Computed values

r2SCAN gives Zn4IrNi2 (space group I4/mmm, No. 139) a reflectance (450 nm) of 51 %, a reflectance (550 nm) of 61 %, a reflectance (633 nm) of 60 % and a reflectance (650 nm) of 59 %.
r2SCAN predicts that Au2Mg (space group Cmcm, No. 63) has a reflectance (450 nm) of 64 %, a reflectance (550 nm) of 74 %, a reflectance (633 nm) of 79 % and a reflectance (650 nm) of 79 %.
r2SCAN gives HoNiSn (space group P-62m) a reflectance (450 nm) of 45 %, a reflectance (550 nm) of 47 %, a reflectance (633 nm) of 57 % and a reflectance (650 nm) of 56 %.
r2SCAN predicts that Ga3Pt4TaCa2 (space group P-4m2, No. 115) has a reflectance (450 nm) of 49 %, a reflectance (550 nm) of 57 %, a reflectance (633 nm) of 58 % and a reflectance (650 nm) of 57 %.
r2SCAN gives Ga5In3Ba2 (space group P-4m2, No. 115) a reflectance (450 nm) of 62 %, a reflectance (550 nm) of 59 %, a reflectance (633 nm) of 58 % and a reflectance (650 nm) of 59 %.
r2SCAN predicts that Ba3Ga2Sn2 (space group Immm) has a reflectance (450 nm) of 45 %, a reflectance (550 nm) of 48 %, a reflectance (633 nm) of 42 % and a reflectance (650 nm) of 43 %.
r2SCAN+rVV10 gives LaCa2Se3 (space group Immm, No. 71) a reflectance (450 nm) of 13 %, a reflectance (550 nm) of 8 %, a reflectance (633 nm) of 9 % and a reflectance (650 nm) of 10 %.
r2SCAN+rVV10 predicts that LaAc2ThBi4 (space group P2/m) has a reflectance (450 nm) of 41 %, a reflectance (550 nm) of 38 %, a reflectance (633 nm) of 38 % and a reflectance (650 nm) of 38 %.